Calculated properties

Calculations on PtB2S4 in #87 (temperature: 300) with Boltzmann equation in PET-MAD, on a structure that the potential relaxed and DFT didn't yield a proportion of lattice thermal conductivity due to interband phonon tunnelling at 300 K (Boltzmann transport, machine-learned interatomic potential) of 0.0 %, a four-phonon scattering fraction for heat-carrying phonons at 300 K (BTE, MLIP) of 4 % and a MFP below which phonons contribute 50% of κ_lat at 300 K (ML potential, BTE) of 211.9 nm.
With Boltzmann equation in PET-MAD, on a structure that the potential relaxed and DFT didn't, we obtain for BaHfN2 in #129 (temperature: 300) a proportion of lattice thermal conductivity due to interband phonon tunnelling at 300 K (Boltzmann transport, machine-learned interatomic potential) of 2 %, a four-phonon scattering fraction for heat-carrying phonons at 300 K (BTE, MLIP) of 15 % and a MFP below which phonons contribute 50% of κ_lat at 300 K (ML potential, BTE) of 19.5 nm.
With Boltzmann equation in PET-OMat, on a structure that the potential relaxed and DFT didn't, we obtain for Ba3Rh(CN)3 in P63/m (temperature: 300) a proportion of lattice thermal conductivity due to interband phonon tunnelling at 300 K (Boltzmann transport, machine-learned interatomic potential) of 11 %, a four-phonon scattering fraction for heat-carrying phonons at 300 K (BTE, MLIP) of 26 % and a MFP below which phonons contribute 50% of κ_lat at 300 K (ML potential, BTE) of 22.4 nm.
With Boltzmann equation in PET-MAD, on a structure that the potential relaxed and DFT didn't, we obtain for Cs2Ag2ZrTe4 in #132 (temperature: 300) a proportion of lattice thermal conductivity due to interband phonon tunnelling at 300 K (Boltzmann transport, machine-learned interatomic potential) of 11 %, a four-phonon scattering fraction for heat-carrying phonons at 300 K (BTE, MLIP) of 20 % and a MFP below which phonons contribute 50% of κ_lat at 300 K (ML potential, BTE) of 15.7 nm.
Calculations on Cs2UO4 in #139 (temperature: 300) with Boltzmann equation in PET-OMat, on a structure that the potential relaxed and DFT didn't yield a proportion of lattice thermal conductivity due to interband phonon tunnelling at 300 K (Boltzmann transport, machine-learned interatomic potential) of 6 %, a four-phonon scattering fraction for heat-carrying phonons at 300 K (BTE, MLIP) of 12 % and a MFP below which phonons contribute 50% of κ_lat at 300 K (ML potential, BTE) of 10.2 nm.
With Boltzmann equation in PET-MAD, on a structure that the potential relaxed and DFT didn't, we obtain for PtTiS4 in P-3m1 (temperature: 300) a proportion of lattice thermal conductivity due to interband phonon tunnelling at 300 K (Boltzmann transport, machine-learned interatomic potential) of 1 %, a four-phonon scattering fraction for heat-carrying phonons at 300 K (BTE, MLIP) of 11 % and a MFP below which phonons contribute 50% of κ_lat at 300 K (ML potential, BTE) of 131.5 nm.
With Boltzmann equation in PET-MAD, on a structure that the potential relaxed and DFT didn't, we obtain for K4CdSb2 in #166 (temperature: 300) a proportion of lattice thermal conductivity due to interband phonon tunnelling at 300 K (Boltzmann transport, machine-learned interatomic potential) of 8 %, a four-phonon scattering fraction for heat-carrying phonons at 300 K (BTE, MLIP) of 12 % and a MFP below which phonons contribute 50% of κ_lat at 300 K (ML potential, BTE) of 16.6 nm.
With Boltzmann equation in PET-MAD, on a structure that the potential relaxed and DFT didn't, we obtain for MgBeF4 in #88 (temperature: 300) a proportion of lattice thermal conductivity due to interband phonon tunnelling at 300 K (Boltzmann transport, machine-learned interatomic potential) of 22 %, a four-phonon scattering fraction for heat-carrying phonons at 300 K (BTE, MLIP) of 14 % and a MFP below which phonons contribute 50% of κ_lat at 300 K (ML potential, BTE) of 2.2 nm.
With Boltzmann equation in PET-MAD, on a structure that the potential relaxed and DFT didn't, we obtain for KZnGaP2 in #156 (temperature: 300) a proportion of lattice thermal conductivity due to interband phonon tunnelling at 300 K (Boltzmann transport, machine-learned interatomic potential) of 1 %, a four-phonon scattering fraction for heat-carrying phonons at 300 K (BTE, MLIP) of 17 % and a MFP below which phonons contribute 50% of κ_lat at 300 K (ML potential, BTE) of 23.1 nm.
Calculations on P2S in #44 (temperature: 300) with Boltzmann equation in PET-MAD, on a structure that the potential relaxed and DFT didn't yield a proportion of lattice thermal conductivity due to interband phonon tunnelling at 300 K (Boltzmann transport, machine-learned interatomic potential) of 2 %, a four-phonon scattering fraction for heat-carrying phonons at 300 K (BTE, MLIP) of 10 % and a MFP below which phonons contribute 50% of κ_lat at 300 K (ML potential, BTE) of 57.0 nm.
With Boltzmann equation in PET-MAD, on a structure that the potential relaxed and DFT didn't, we obtain for YMg2ZnN3 in P63/mmc (temperature: 300) a proportion of lattice thermal conductivity due to interband phonon tunnelling at 300 K (Boltzmann transport, machine-learned interatomic potential) of 2 %, a four-phonon scattering fraction for heat-carrying phonons at 300 K (BTE, MLIP) of 3 % and a MFP below which phonons contribute 50% of κ_lat at 300 K (ML potential, BTE) of 32.2 nm.
Calculations on SrGa2S4 in Cccm (temperature: 300) with Boltzmann equation in PET-MAD, on a structure that the potential relaxed and DFT didn't yield a proportion of lattice thermal conductivity due to interband phonon tunnelling at 300 K (Boltzmann transport, machine-learned interatomic potential) of 5 %, a four-phonon scattering fraction for heat-carrying phonons at 300 K (BTE, MLIP) of 7 % and a MFP below which phonons contribute 50% of κ_lat at 300 K (ML potential, BTE) of 26.3 nm.
Calculations on CeThPt2Sn2 in #115 (temperature: 300) with Boltzmann equation in PET-OMat, on a structure that the potential relaxed and DFT didn't yield a proportion of lattice thermal conductivity due to interband phonon tunnelling at 300 K (Boltzmann transport, machine-learned interatomic potential) of 4 %, a four-phonon scattering fraction for heat-carrying phonons at 300 K (BTE, MLIP) of 10 % and a MFP below which phonons contribute 50% of κ_lat at 300 K (ML potential, BTE) of 22.5 nm.
Calculations on RuAsTe in #14 (temperature: 300) with Boltzmann equation in PET-MAD, on a structure that the potential relaxed and DFT didn't yield a proportion of lattice thermal conductivity due to interband phonon tunnelling at 300 K (Boltzmann transport, machine-learned interatomic potential) of 1 %, a four-phonon scattering fraction for heat-carrying phonons at 300 K (BTE, MLIP) of 4 % and a MFP below which phonons contribute 50% of κ_lat at 300 K (ML potential, BTE) of 77.4 nm.
Calculations on Cs2GeO2Te in Cmc21 (temperature: 300) with Boltzmann equation in PET-MAD, on a structure that the potential relaxed and DFT didn't yield a proportion of lattice thermal conductivity due to interband phonon tunnelling at 300 K (Boltzmann transport, machine-learned interatomic potential) of 24 %, a four-phonon scattering fraction for heat-carrying phonons at 300 K (BTE, MLIP) of 23 % and a MFP below which phonons contribute 50% of κ_lat at 300 K (ML potential, BTE) of 3.4 nm.
Calculations on ThAgAsO in #129 (temperature: 300) with Boltzmann equation in PET-MAD, on a structure that the potential relaxed and DFT didn't yield a proportion of lattice thermal conductivity due to interband phonon tunnelling at 300 K (Boltzmann transport, machine-learned interatomic potential) of 4 %, a four-phonon scattering fraction for heat-carrying phonons at 300 K (BTE, MLIP) of 14 % and a MFP below which phonons contribute 50% of κ_lat at 300 K (ML potential, BTE) of 6.4 nm.
With Boltzmann equation in PET-MAD, on a structure that the potential relaxed and DFT didn't, we obtain for Cs2Cu2TiTe4 in #21 (temperature: 300) a proportion of lattice thermal conductivity due to interband phonon tunnelling at 300 K (Boltzmann transport, machine-learned interatomic potential) of 8 %, a four-phonon scattering fraction for heat-carrying phonons at 300 K (BTE, MLIP) of 16 % and a MFP below which phonons contribute 50% of κ_lat at 300 K (ML potential, BTE) of 15.7 nm.
Calculations on NaSrLaBr6 in #143 (temperature: 300) with Boltzmann equation in PET-MAD, on a structure that the potential relaxed and DFT didn't yield a proportion of lattice thermal conductivity due to interband phonon tunnelling at 300 K (Boltzmann transport, machine-learned interatomic potential) of 29 %, a four-phonon scattering fraction for heat-carrying phonons at 300 K (BTE, MLIP) of 9 % and a MFP below which phonons contribute 50% of κ_lat at 300 K (ML potential, BTE) of 5.8 nm.
With Boltzmann equation in PET-MAD, on a structure that the potential relaxed and DFT didn't, we obtain for LiCdScF6 in #163 (temperature: 300) a proportion of lattice thermal conductivity due to interband phonon tunnelling at 300 K (Boltzmann transport, machine-learned interatomic potential) of 24 %, a four-phonon scattering fraction for heat-carrying phonons at 300 K (BTE, MLIP) of 10 % and a MFP below which phonons contribute 50% of κ_lat at 300 K (ML potential, BTE) of 8.3 nm.
Calculations on SrCeO3 in #62 (temperature: 300) with Boltzmann equation in PET-OMat, on a structure that the potential relaxed and DFT didn't yield a proportion of lattice thermal conductivity due to interband phonon tunnelling at 300 K (Boltzmann transport, machine-learned interatomic potential) of 23 %, a four-phonon scattering fraction for heat-carrying phonons at 300 K (BTE, MLIP) of 14 % and a MFP below which phonons contribute 50% of κ_lat at 300 K (ML potential, BTE) of 14.0 nm.
Calculations on CsKPdAs2 in #63 (temperature: 300) with Boltzmann equation in PET-OMAD, on a structure that the potential relaxed and DFT didn't yield a proportion of lattice thermal conductivity due to interband phonon tunnelling at 300 K (Boltzmann transport, machine-learned interatomic potential) of 10 %, a four-phonon scattering fraction for heat-carrying phonons at 300 K (BTE, MLIP) of 19 % and a MFP below which phonons contribute 50% of κ_lat at 300 K (ML potential, BTE) of 13.3 nm.
With Boltzmann equation in PET-MAD, on a structure that the potential relaxed and DFT didn't, we obtain for LuBi2O4I in #123 (temperature: 300) a proportion of lattice thermal conductivity due to interband phonon tunnelling at 300 K (Boltzmann transport, machine-learned interatomic potential) of 6 %, a four-phonon scattering fraction for heat-carrying phonons at 300 K (BTE, MLIP) of 8 % and a MFP below which phonons contribute 50% of κ_lat at 300 K (ML potential, BTE) of 13.0 nm.
Calculations on Li2Be2AsP in #129 (temperature: 300) with Boltzmann equation in PET-MAD, on a structure that the potential relaxed and DFT didn't yield a proportion of lattice thermal conductivity due to interband phonon tunnelling at 300 K (Boltzmann transport, machine-learned interatomic potential) of 4 %, a four-phonon scattering fraction for heat-carrying phonons at 300 K (BTE, MLIP) of 10 % and a MFP below which phonons contribute 50% of κ_lat at 300 K (ML potential, BTE) of 18.3 nm.
Calculations on CsZnSb2 in P21/c (temperature: 300) with Boltzmann equation in PET-MAD, on a structure that the potential relaxed and DFT didn't yield a proportion of lattice thermal conductivity due to interband phonon tunnelling at 300 K (Boltzmann transport, machine-learned interatomic potential) of 23 %, a four-phonon scattering fraction for heat-carrying phonons at 300 K (BTE, MLIP) of 22 % and a MFP below which phonons contribute 50% of κ_lat at 300 K (ML potential, BTE) of 8.0 nm.
Calculations on RuPo2 in #60 (temperature: 300) with Boltzmann equation in PET-MAD, on a structure that the potential relaxed and DFT didn't yield a proportion of lattice thermal conductivity due to interband phonon tunnelling at 300 K (Boltzmann transport, machine-learned interatomic potential) of 1 %, a four-phonon scattering fraction for heat-carrying phonons at 300 K (BTE, MLIP) of 5 % and a MFP below which phonons contribute 50% of κ_lat at 300 K (ML potential, BTE) of 72.3 nm.
With Boltzmann equation in PET-MAD, on a structure that the potential relaxed and DFT didn't, we obtain for SrZnPt2O6 in C2/m (temperature: 300) a proportion of lattice thermal conductivity due to interband phonon tunnelling at 300 K (Boltzmann transport, machine-learned interatomic potential) of 2 %, a four-phonon scattering fraction for heat-carrying phonons at 300 K (BTE, MLIP) of 5 % and a MFP below which phonons contribute 50% of κ_lat at 300 K (ML potential, BTE) of 38.3 nm.
With Boltzmann equation in PET-MAD, on a structure that the potential relaxed and DFT didn't, we obtain for RbSr2LaF8 in #139 (temperature: 300) a proportion of lattice thermal conductivity due to interband phonon tunnelling at 300 K (Boltzmann transport, machine-learned interatomic potential) of 10 %, a four-phonon scattering fraction for heat-carrying phonons at 300 K (BTE, MLIP) of 7 % and a MFP below which phonons contribute 50% of κ_lat at 300 K (ML potential, BTE) of 27.0 nm.
Calculations on NaLuF4 in #141 (temperature: 300) with Boltzmann equation in PET-MAD, on a structure that the potential relaxed and DFT didn't yield a proportion of lattice thermal conductivity due to interband phonon tunnelling at 300 K (Boltzmann transport, machine-learned interatomic potential) of 18 %, a four-phonon scattering fraction for heat-carrying phonons at 300 K (BTE, MLIP) of 9 % and a MFP below which phonons contribute 50% of κ_lat at 300 K (ML potential, BTE) of 15.1 nm.
Calculations on Ca2HgF6 in #71 (temperature: 300) with Boltzmann equation in PET-MAD, on a structure that the potential relaxed and DFT didn't yield a proportion of lattice thermal conductivity due to interband phonon tunnelling at 300 K (Boltzmann transport, machine-learned interatomic potential) of 24 %, a four-phonon scattering fraction for heat-carrying phonons at 300 K (BTE, MLIP) of 11 % and a MFP below which phonons contribute 50% of κ_lat at 300 K (ML potential, BTE) of 6.5 nm.
Calculations on NbRuSb half-Heusler (temperature: 300) with Boltzmann equation in PET-OMat, on a structure that the potential relaxed and DFT didn't yield a proportion of lattice thermal conductivity due to interband phonon tunnelling at 300 K (Boltzmann transport, machine-learned interatomic potential) of 0.0 %, a four-phonon scattering fraction for heat-carrying phonons at 300 K (BTE, MLIP) of 4 % and a MFP below which phonons contribute 50% of κ_lat at 300 K (ML potential, BTE) of 61.1 nm.
With Boltzmann equation in PET-MAD, on a structure that the potential relaxed and DFT didn't, we obtain for Zn2PdO3 in #131 (temperature: 300) a proportion of lattice thermal conductivity due to interband phonon tunnelling at 300 K (Boltzmann transport, machine-learned interatomic potential) of 1 %, a four-phonon scattering fraction for heat-carrying phonons at 300 K (BTE, MLIP) of 11 % and a MFP below which phonons contribute 50% of κ_lat at 300 K (ML potential, BTE) of 49.2 nm.